Formula & Space group & Case & Theory & Remark & Result \\
\hline
trigonal RuW$_2$TiN$_4$ & No. 164 & - & PBEsol & - & lowest optical phonon frequency at Γ (imaginary shown as negative) 46.20 cm-1 \\
tetragonal AlCuSiSe$_4$ & No. 82 & p-type carriers & HSE06 + spin-orbit coupling & - & maximum S²σ/τ at room temperature 36 ×10¹⁰ W/(m K² s); maximum S²σ/τ at 600 K 58 ×10¹⁰ W/(m K² s); maximum S²σ/τ at 900 K 61 ×10¹⁰ W/(m K² s) \\
orthorhombic HfCs$_2$O$_3$ & No. 63 & - & G0W0 from r²SCAN & - & hole Fermi-surface complexity factor from one-shot GW 1.3; G0W0 hole effective mass along the lightest direction 2.71 m0; G0W0 hole effective mass along the heaviest direction 16.5 m0; assured G₀W₀ valence-band complexity factor 1.3; assured DOS mass m$_d$* for holes from G₀W₀ 3.44 m0 \\
triclinic MgCrO$_4$·11H$_2$O & No. 2 & - & r²SCAN+rVV10 & - & formation energy -1.26 eV per atom \\
(01$\bar{1}$8) rhombohedral HgMgTe$_2$ surface & No. 160 & terminated by MgTe (out of HgMgTe2) over HgMgTe2, from the bulk band edges & HSE06 & - & surface ionisation energy 5.88 eV \\
tetragonal GaMg$_2$LaGe & No. 107 & - & r2SCAN & - & compression modulus 62 GPa \\
melt-quenched amorphous Al$_2$O$_3$-SiO$_2$ (molar ratio 72.4:27.6) & - & - & r²SCAN+rVV10 & a learned potential made the glass & harmonic vibrational heat capacity per unit mass at 500 K 1.01 J/g·K; harmonic vibrational heat capacity per unit mass at 600 K 1.06 J/g·K \\
cubic AlCe$_3$ & No. 221 & - & r2SCAN & - & largest atomic magnetic moment 1.09 μB; spontaneous magnetization 0.42 T; magnitude of the spin polarisation of the Fermi-level density of states 55 %; min(E$_{non}$-FM) − E$_{FM}$ 33 meV per magnetic atom \\
CuAu-ordered GaAlAs2 & P-4m2 & - & r2SCAN & - & square of the largest thickness-shear coupling factor k 0.4 %; maximum effective transverse piezoelectric coefficient e$_{31}$,f 0.15 C/m²; highest figure of merit for piezoelectric energy harvesting 0.2 GPa \\
orthorhombic In$_2$SrS$_4$ & No. 70 & antisite S on the In sublattice, Wyckoff site 32h, x = 0.09, y = 0, z = 0.95 & r²SCAN+rVV10 with HSE06 band edges & - & ZPL (e⁻ capture at q = 0) 1.73 eV; Franck-Condon shift d$_{FC}$ for capture of an electron by a center of charge 0 0.65 eV; avg. phonon energy (e⁻ capture at q = 0) 23 meV; lower limit of the Huang-Rhys parameter for electron capture at q = 0 27.7; classical activation energy for non-radiative electron capture by a centre of charge 0 0.46 eV; peak emission energy E$_{em}$ for electron capture at charge 0 (if radiative) 1.09 eV \\
NiAs-type MgTe & P63/mmc & F on Te's site & HSE06 & - & (+/0) CTL above the VBM 1.50 eV; (+/0) CTL below the CBM 0.01 eV \\
Mn3AlTe6 & Pm & at 3 GPa & HSE06 & doubtful: the run may have ended in a false, metastable or unconverged electronic or spin state & highest spin magnetic moment among all atomic sites 4.091 μB \\
CdGeAs$_2$(101) (I$\bar{4}$2d) with a BN(110) (F$\bar{4}$3m) overlayer & - & - & r²SCAN+rVV10 & - & separation work 0.338 J/m2; smallest cross-interface atomic separation 2.22 Å; interfacial dipole 0.458 eV \\
melt-quenched amorphous SiO$_2$-Al$_2$O$_3$ (molar ratio 82.4:17.6) & - & - & a learned potential & - & volumetric mass density 2.328 g/cm3; number density of atoms 69.659 atoms/nm³; mean coordination of the cations 4.047 \\
monoclinic In$_2$Cu$_2$SeS$_3$ & No. 5 & substitutional Cr impurity at the Cu site & r²SCAN with HSE06 band edges & - & E$_{ZPL}$ (hole capture, initial charge 0) 0.92 eV; reorganisation energy λ for hole capture by a centre of charge 0 0.11 eV; luminescence band maximum for radiative capture of a hole by the defect with charge 0 0.81 eV; PL FWHM (300 K, hole capture, initial charge 0) 0.18 eV \\
Ti2CrN3 & I4/mmm & - & MACE-MPA-0 (machine-learned potential) & - & lowest optical phonon frequency at Γ (imaginary shown as negative) 154.3 cm-1 \\